Y3PtGe3 in C2/m by r²SCAN → total DOS at the Fermi energy calculated with SOC 0.49 per eV per atom
MoZnAl2 in I4/mmm by r²SCAN → computed band gap Eg 0.00 eV
Pd2Pt3 in I4/mmm by r²SCAN → volume per atom 15.1 Å3/atom
Sc7Ti2TaN10 in P-1 by r²SCAN → width of the transparency window above the lowest plasmon 0.00 eV, width of the hyperbolic energy window 0.00 eV, chroma √(a*² + b*²) 24, L* 42, color coordinate a* 19, CIELAB yellow-blue coordinate b* -15
Ba2LaSbO6 in R-3 by GGA-PBEsol → electron effective mass 0.64 mₑ
Cs2AuVS4 in Fddd by r²SCAN+rVV10 → minimum vanadium–sulfur bond distance d_min 2.18 Å, minimum gold–sulfur bond distance d_min 2.46 Å, minimum cesium–sulfur bond distance d_min 3.43 Å
Dy3TaO7 in C2221 by r²SCAN → bulk modulus B0 155 GPa
Hf2As2TeS in Imm2 by r²SCAN → fraction of incident sunlight absorbed by an opaque specimen 54 %, visible light transmittance of a 10 nm film 37 %, spectral extent of optical hyperbolicity 0.00 eV, mean imaginary dielectric constant ε₂ due to interband transitions at wavelengths of 800 to 2500 nm 23
YZrGa3 in Cmcm by r²SCAN → bulk modulus B0 96 GPa
K2YAcSe4 in P2/m by r²SCAN+rVV10 → ⟨q_Bader⟩(K) 0.80 e, ⟨q_Bader⟩(Y) 1.99 e, ⟨q_Bader⟩(Ac) 1.99 e, ⟨q_Bader⟩(Se) -1.40 e
Y2Co3NiAs4 in P-4m2 by r²SCAN → EFG tensor eigenvalue Vzz for Y -0.28 ×10²¹ V/m², (Vxx − Vyy)/Vzz at the Y site 0.06, EFG tensor eigenvalue Vzz for Ni -3.25 ×10²¹ V/m², (Vxx − Vyy)/Vzz at the Ni site 0.00, absolute value of the nuclear quadrupole coupling constant of nickel 12.7 MHz, highest Ni NQR frequency 6.36 MHz
Zr2Pt2GeSn in R3m by LDA → hole eff. mass (directional harmonic avg.) 0.421 mₑ
InVI2F in P4/mmm by r²SCAN+U+rVV10 → computed band gap Eg 0.67 eV
GeS2 (germanium disulphide) in I-42d, Ge-site vacancy by r²SCAN with HSE06 band edges (remark: further charges may be stable) → trap level Et − Ev (+2/0) 0.85 eV, trap depth Ec − Et (+2/0) 2.85 eV, trap level Et − Ev (0/−2) 2.37 eV, trap depth Ec − Et (0/−2) 1.33 eV
ScTaC in Pmmn by r²SCAN → maximum ρλ over the transport axes 79.3 ×10⁻¹⁶ Ω m²
Hf2CuGe in P4/mmm by MACE-MPA-0 (machine-learned potential) → volume per atom 17.3 Å3/atom
TlRhMo2O8 in P-3m1 by r²SCAN → energy above the convex hull 19 meV/atom, cohesive energy (E_coh) 5.18 eV per atom, crystal density 5.03 g/cm³, heat of formation with spin-orbit effects included -1.702 eV per atom
TlBiS2 in R-3m, Tl vacancy, in the growth that favours it most by r²SCAN+rVV10 with HSE06 band edges → formation energy (EF = Eg/2) 0.11 eV
C13H11BF2N2O in P-1 by r²SCAN+rVV10 → ΔE(VB1–VB2) 0.06 eV
Sn2OF5 in C2/m by r²SCAN → 2p orbital population per F atom (occupied states) 5.6, occupied F 2p band center relative to the valence band maximum -3.80 eV
FeTe in P2/c by r²SCAN → crystal density 5.64 g/cm³, cohesive energy (E_coh) 3.57 eV per atom, D(EF) 0.112 per eV per atom [expt.: FeTe (P4/nmm): cohesive energy 650 kJ/mol (heats of formation); FeTe (tetragonal, P4/nmm): density 6.8 g/cm³ (298 K)]
Ruddlesden–Popper Sr3V2O7 in I4/mmm, +3.6% uniaxial strain along [100] by PBEsol+DMFT → largest paramagnetic-state d-shell local moment at long times 0.538 Bohr magnetons, maximum instantaneous local moment of a d shell 1.582 Bohr magnetons, m*/m_band 1.807
In2Al3P2As3 in Cm, neutral P vacancy (next to 2 Al and 2 In), 30-atom cell by LDA (remark: doubtful) → computed widest band gap in the vicinity of the Fermi level 0.619 eV
Hf2Ta2CN3 in P-3m1, Mo at the Ta position, 1/8 substitution by r²SCAN → a-axis lattice constant 3.069 Å, lattice constant c 10.93 Å, mean dopant–neighbour distance over the 6 closest atoms 2.226 Å, relative change in volume per atom -0.438 %